- CaCuO2 (space group Cmcm, orthorhombic): PBE cell volume V (16 atoms) 207.8 Å³
- BaSrCa2Pt (space group P4/mmm, tetragonal): r2SCAN unit-cell volume 201.8 Å³, number of formula units Z 1
- LiAlSi3O8 (space group P1, triclinic): r2SCAN volume of the conventional unit cell (Z = 1) 185.6 Å³
- Mg3NbAu4 (space group P4/mmm, tetragonal): r2SCAN unit cell volume (Z = 1) 139.2 Å³
- YScFe4 (space group F-43m, cubic): SevenNet-0 (machine-learned potential) conventional cell volume (Z = 4) 365.2 Å³, volume per atom 15.22 Å³
- AgInSb2 (space group Pmm2, orthorhombic): PBEsol unit cell volume 94.07 Å³, number of formula units Z 1
- Fr2TlGaCl6 (space group Fm-3m, cubic): r2SCAN+rVV10 volume of the unit cell 1243 Å³, number of atoms in the cell 40
- CuAl (space group R-3m): PBEsol conventional cell volume (hexagonal axes, Z = 3) 79.76 Å³